Within r2SCAN + spin-orbit coupling, Sc2HfCo9 (space group #166) is found to have a magnetic anisotropy energy density of 3.75 MJ/m³, a magneto-crystalline anisotropy energy E_MCA of 0.41 meV per magnetic atom, a magnetic anisotropy field HK of 11 T, a magnetic hardness parameter κ of 2.46, a theoretical (BH)_max of 155 kJ/m³ and a total spin magnetisation (μ₀M_spin) of 0.88 T. Co2Ge (space group #62) (at T = 600 K) was studied in r2SCAN meta-GGA, where its median free path of the heat carriers equals 4.2 nm, its thermal-conductivity-weighted median phonon group velocity equals 2.4 km s⁻¹ and its median relaxation time τ of the heat carriers equals 1.6 ps. Within GFN1-xTB (tight binding), In2Al3GaP4As2 (space group #5) is found to have a longitudinal wave speed cL in a polycrystal of 5.149 km s⁻¹, a vt (polycrystal) of 2.592 km s⁻¹ and a θD^el of 303.6 K. Within r2SCAN+U, MnHfO4 (space group #13) is found to have a stiffness matrix element C46 of -14.2 GPa.